Crystal & Symmetry & Functional & Result \\
\hline
CrCmTeO6 & P-31c & r2SCAN+U & mean atoms-in-molecules (AIM) basin volume for Cr 7.7 Å³; average Bader volume of Cm 17.8 Å³; mean atoms-in-molecules (AIM) basin volume for Te 8.4 Å³; mean atoms-in-molecules (AIM) basin volume for O 13.7 Å³ \\
Cl₈H₂NbRb & P1̄ & r2SCAN+rVV10 & mean atoms-in-molecules (AIM) basin volume for Rb 28.9 Å³; mean atoms-in-molecules (AIM) basin volume for Nb 10.7 Å³; mean atoms-in-molecules (AIM) basin volume for H 3.7 Å³; mean atoms-in-molecules (AIM) basin volume for Cl 31.5 Å³ \\